magnesium mercury beryllium telluride (Mg3HgBe4Te8) in P-4, No. 81 by r²SCAN+rVV10 → bulk modulus K 49 GPa
intermetallic Au3Ag2 in I4/mmm, No. 139 by DFT-LDA (remark: doubtful) → DOS within ~0.2 eV of EF 0.239 states/eV per atom
ClO3SeSm in Pnma, No. 62, hafnium on the samarium site by r²SCAN with HSE06 band edges (remark: further charges may be stable; 4f levels left out) → (+/-) CTL above the VBM 3.90 eV, (+/-) CTL below the CBM 2.14 eV
ZnInVCl6 in C2 by r²SCAN+U+rVV10 → hull distance 106 meV atom⁻¹, mass density 3.17 g/cm^3
Au2B2SeS3 in C2 by hybrid DFT (HSE06) → calculated Eg 2.26 eV
terbium iridium boride (TbIr3B2) in P6/mmm, No. 191, (11-22) surface by DFT (r2SCAN) → electron work function 4.19 eV
CuCdF4 in I4/mcm, (101) surface, ending in F over Cd, from the bulk band edges by DFT (r2SCAN) → surface electron affinity 4.76 eV
In2O7Si2 in Fd-3m, No. 227, T/K = 600 by DFT (r2SCAN) → lattice component of thermal conductivity (κl) 2.6 W/(m K), isotopically pure lattice thermal conductivity 2.7 W/(m K), polycrystalline lattice thermal conductivity (100 nm grain size) 2.5 W/(m K), phononic thermal diffusivity 0.68 mm²/s, CV per unit volume 3.87 MJ/(m³ K), heat-capacity-weighted anharmonic linewidth (% of frequency) 7.8
palladium platinum fluoride (PdPtF5) in C2/c, No. 15 by DFT (r2SCAN) → d(log moment)/d(log volume) -0.05, bulk modulus 49.7 GPa
europium magnesium hydride (EuMg2H6) in P4/mmm, No. 123 by DFT (r2SCAN) → Fermi-level DOS projected onto Eu 5d orbitals (per eV per Eu atom) 0.008, Fermi-level DOS projected onto Eu 4f orbitals (per eV per Eu atom) 0.081, Fermi-level DOS projected onto H 1s orbitals (per eV per H atom) 0.001
iron palladium boride (Fe2PdB2) in P4/mbm, No. 127 by DFT (r2SCAN) → bulk modulus K 215 GPa
intermetallic MgZnGaAl2 in I4mm, No. 107 by DFT (r2SCAN) (remark: metallic, and in good metals electrons carry most of the heat) → electronic thermal conductivity from the Wiedemann–Franz law at room temperature 79 W/(m K), K/G 1.72, longitudinal acoustic velocity 5.71 km s⁻¹, shear wave velocity 3.27 km s⁻¹, average sound velocity 3.63 km s⁻¹, T_Debye 412 K, minimum lattice thermal conductivity 0.99 W/(m K)
HNaO4SiZn in P2_12_12_1, No. 19, p-type conduction by HSE06 with spin–orbit coupling → peak relaxation-time-normalized power factor at room temperature 16 ×10¹⁰ W/(m K² s), peak relaxation-time-normalized power factor at 600 K 24 ×10¹⁰ W/(m K² s)
RbB3O5 in P212121 by DFT (r2SCAN) → powder d_eff 0.07 pm/V, d_max for E(2ω) ∥ E(ω) 0.09 pm/V, Miller's delta 0.029 pm/V
Cu2O2S2Sr2Zn in I4/mmm, No. 139, (001) surface, outermost layer a half layer of Cu, subsurface S, from the bulk band edges by DFT (r2SCAN) → surface ionization potential (IP) 4.15 eV
lanthanum bismuth titanium oxide (La2Bi2Ti3O12) in I4/mmm, No. 139 by DFT (r2SCAN) → calculated Eg 2.59 eV
B2Li3NiO6 in P-1, No. 2 by r²SCAN+U → V/N 9.8 Å³/atom
titanium nickel nitride (Ti6Ni2N) in C2/m, No. 12 by HISS → calculated Eg 0.00 eV
scandium nitride (Sc5N4) in C2/m, No. 12 by DFT (r2SCAN) → mass density 4.04 g/cm^3, E_hull (compound itself excluded from the hull) 4 meV atom⁻¹, cohesive energy 6.31 eV atom⁻¹, density of states at the Fermi energy 0.22 per eV per atom
intermetallic Y2NiAu in P2_1/m, No. 11 by DFT (r2SCAN) → V/N 22.0 Å³/atom
intermetallic TaCr2Mn in F-43m, No. 216, ε_biax = +2.4% in the (111) plane by DFT (r2SCAN) (remark: without LO-TO splitting) → highest Γ-point phonon frequency 291 cm^-1
intermetallic CoPd2Au in R-3m, No. 166 by DFT (r2SCAN) → Co spin moment magnitude (with SOC) 2.26 μB, Pd spin moment magnitude (with SOC) 0.24 μB, total spin magnetization with SOC 2.61 μB per formula unit
O12Sb4V in P1, No. 1 by r²SCAN+U → bulk modulus K 123 GPa
O4PdS in P4_2/m, No. 84, T/K = 600 by DFT (r2SCAN) → intragrain lattice thermal conductivity along a for a grain size of 100 nm 4.5 W/(m K), lattice thermal conductivity κL of an individual 100 nm crystallite along the b axis 4.5 W/(m K), c-axis lattice thermal conductivity of a single 100 nm grain 5.2 W/(m K)